crystal & symmetry & case & method & remark & result \\
\hline
Sc3Pd7Si4 & #12 & - & r²SCAN & - & bulk modulus 153 GPa \\
Y6SiP2S3 & C2/m & - & r²SCAN & - & band centre from the Fermi level (filled shells, S 3p) -5.00 eV \\
Rb2MoOF5 & #107 & - & r²SCAN+U & - & mean electron effective mass 13.00 electron masses \\
Li2UCl6 & #163 & - & r²SCAN+rVV10 & - & electron density of states mass 23 m_e; effective density of conduction states at 300 K 2.7e+21 per cm³; distance to the next conduction band of its spin 0.00 eV; distance to the conduction bottom of the other spin 0.77 eV; hole mass 22 m_e; hole density of states mass 15 m_e \\
Y3Cu2Ga4 & #12 & - & r²SCAN & - & resistivity times mean free path along worst axis 24.2 ×10⁻¹⁶ Ω m² \\
BaLaAuSe3 & #11 & - & r²SCAN+rVV10 & - & hole mass (along b) 0.37 m_e; hole mass (at 4° from the normal to the bc plane) 6.7 m_e; hole mass (at 4° from c) 30 m_e \\
Ba2TiSe4 & #11 & - & r²SCAN+rVV10 & - & mean phonon frequency (Ba) 79 cm-1; mean phonon frequency (Ti) 293 cm-1; mean phonon frequency (Se) 123 cm-1 \\
VMnGa & #194 & - & r²SCAN & - & absorption of a small sphere in water (400 to 700 nm) 13 μm²/μm³; absorption of a small sphere in water (700 to 1350 nm) 4.7 μm²/μm³ \\
MgPtAu & #63 & - & r²SCAN & - & colour CIELAB (L*) 82; colour CIELAB (a*) 0.00; colour CIELAB (b*) 7; colour CIELAB (C*) 7 \\
V2CSn MAX phase & - & - & SevenNet-l3i5 (machine-learned potential) & - & elastic constant C44 44.56 GPa; Poisson's ratio (Hill average) 0.363; longitudinal speed of sound in a polycrystal 5.590 km/s; transverse speed of sound in a polycrystal 2.595 km/s; elastic Debye temperature 363.4 K \\
Y3Cu2Al9 & #71 & - & r²SCAN & - & states at the Fermi level per eV per atom of its element (Y 4d) 0.56; states at the Fermi level per eV per atom of its element (Cu 3d) 0.077; states at the Fermi level per eV per atom of its element (Al 3p) 0.14 \\
LaScO3/KTaO3 on BiSc0.75Lu0.25O3(001) & - & - & a dielectric-dependent hybrid+SOC & - & hole barrier from the first layer into the second -0.078 eV; calculated first layer's gap 6.160 eV; calculated second layer's gap 3.623 eV \\
Ca16La7ZnSb8O48 & #1 & - & r²SCAN & - & density 5.12 g/cm³; energy above competing phases 74 meV/atom; cohesive energy 5.50 eV/atom; states at Fermi level 0.18 per eV per atom \\
cobalt distannide & #140 & (101) face, 6.1 Å slab & vdW-DF-C09 & - & work function 4.2 eV \\
amorphous Si29In20Te51 & - & - & r²SCAN+rVV10 & a learned potential made the glass; its conductivities tend to be high & Cahill-Pohl minimum thermal conductivity at 300 K 0.29 W/(m K); Cahill-Pohl minimum thermal conductivity at high temperature 0.30 W/(m K); longitudinal speed of sound 2.62 km/s; transverse speed of sound 1.45 km/s \\
Y4Hf3O12 & #2 & missing yttrium atom, Wyckoff position 2i (0.11, 0.13, 0.4) & r²SCAN with HSE06 band edges & - & unpaired electrons (charge +1) 2; unpaired electrons (charge 0) 1; unpaired electrons (charge -1) 0.00; unpaired electrons (charge -2) 1; unpaired electrons (charge -3) 0.00 \\
PtOF2 & #29 & p-type carriers & HSE06+SOC & The holes are so heavy that they may hop rather than move in bands, which the calculation assumes & Seebeck coefficient at 900 K (doping 1e+18 per cm³) 815 μV/K; Seebeck coefficient at 900 K (doping 1e+19 per cm³) 617 μV/K; Seebeck coefficient at 900 K (doping 1e+20 per cm³) 419 μV/K; Seebeck coefficient at 900 K (doping 1e+21 per cm³) 221 μV/K \\
Li2Nb2Fe3CoP4 & P-42m & - & r²SCAN & - & net magnetic moment 0.0 μB per atom \\
La2FeCrO6 & #14 & T = 300 K & r²SCAN+U & - & cubic forces at classical thermal displacements percent of harmonic 14; four phonon percent of heat carrying phonons scattering 6; tunnelling percent of conductivity 10 \\
NiMnO2(OH) & Cmc21 & - & r²SCAN+U and HSE06 & - & static dielectric constant 9 \\
Ga11O15N & P1 & - & r²SCAN & - & shear modulus 89.9 GPa; Young's modulus 234 GPa; Poisson ratio 0.30; density 6.07 g/cm³; hydrostatic bulk modulus 197 GPa; universal anisotropy index 0.88 \\
RbGdBeSe3 & #63 & - & r²SCAN+rVV10 & - & formation energy -1.6 eV per atom \\
TaRh3 & #194 & (0001) face, 8.8 Å slab & PBEsol & - & work function 5.1 eV \\
HfZrCo2 & #123 & - & r²SCAN & - & mean Bader basin volume (Hf) 14.2 Å³; mean Bader basin volume (Zr) 14.3 Å³; mean Bader basin volume (Co) 18.2 Å³ \\
Zr3Fe3GaGe2 & P-62m & - & r²SCAN & - & states at the Fermi level 0.70 per eV per atom \\
K3VO3S & #11 & missing vanadium atom, growth conditions most conducive to defect formation & r²SCAN with HSE06 band edges & further charges may be stable & formation energy with Fermi level in mid gap 0.92 eV \\
Zr3Ga2 & #127 & - & r²SCAN & - & interband ε2 (3 eV) 12; interband ε2 (5 eV) 9.7 \\
MgSi2 & #166 & - & HSE06 & - & calculated band gap 0.0 eV \\
Na2BaU2S7 & #139 & - & HSE06 & - & calculated least direct gap 1.97 eV \\
Ca2AgZn3 & #8 & (11-2) face & r²SCAN+rVV10 & - & surface energy 1.0 J/m² \\
Mg14CoMnO16 & #47 & - & r²SCAN & - & Neel temperature 138 K; mean field temperature 324 K; Curie Weiss temperature -288 K; magnon bandwidth 62 meV; fastest magnon speed 19 km/s \\
TmOI & P4/nmm & interstitial Tm & r²SCAN+rVV10 with HSE06 band edges & 4f levels left out & transition level above valence band (0/-1) 3.75 eV; transition level below conduction band (0/-1) 0.53 eV \\